First-principles data

1. rhombohedral Rh3Cu2 intermetallic (#166): r2SCAN unit cell volume (hexagonal axes, Z = 3) 195.2 Å³, volume per atom 13.01 Å³
2. hexagonal Ti6InBi intermetallic (#187): PET-MAD-S 1.6 (machine-learned potential) unit cell volume 146.7 Å³, number of atoms in the cell 8
3. hexagonal NiFe intermetallic (#187): PET-OMat-S (machine-learned potential) unit cell volume 22.43 Å³, number of atoms in the cell 2
4. cubic Ta3Mo5 intermetallic (#229): LDA unit cell volume (Z = 2) 251.6 Å³
5. Ta4AlPb (I422): r2SCAN unit cell volume (12 atoms) 224.2 Å³
6. rhombohedral silver scandium fluoride (AgScF4) (#166): LDA unit cell volume (hexagonal axes, 18 atoms) 219.0 Å³, volume per atom 12.17 Å³
7. Sr2CaWO6 (C2/m): r2SCAN unit cell volume (20 atoms) 277.6 Å³, volume per atom 13.88 Å³
8. NaLi3Cl4 (Pm-3m): PET-MAD-S 1.6+D3(BJ) (machine-learned potential) unit cell volume 142.3 Å³, number of atoms in the cell 8, volume per atom 17.79 Å³
9. orthorhombic cesium potassium sulfide (CsKS2) (#44): PBEsol unit cell volume 294.8 Å³, number of atoms in the cell 8, volume per atom 36.85 Å³
10. tetragonal vanadium zinc oxide (V4Zn2O) (#123): r2SCAN unit cell volume (Z = 1) 92.47 Å³, volume per atom 13.21 Å³
11. orthorhombic MoCoNi intermetallic (#44): r2SCAN unit cell volume (Z = 2) 72.72 Å³
12. L12 Mn3Rh (Pm-3m): r2SCAN unit cell volume (Z = 1) 56.20 Å³